Computed values

r²SCAN+rVV10 predicts that cubic BaNdBi$_{6}$ in #225 (remark: 4f moments left out) has a magnetic moment of 0.00 μB/formula unit.